Computed values

SrGa2Ge2O8 [#14], substitutional lanthanum on the strontium site (La_{Sr}), Δμ at the growth limit of lowest defect ΔHf / r²SCAN with HSE06 band edges (remark: further charges may be stable) / formation energy with Fermi level at valence band top (charge +1) -3.22 eV
SrAu2F8 [I422] / r²SCAN / powder d 0.00 pm/V / largest d with pump and harmonic polarised alike 0.00 pm/V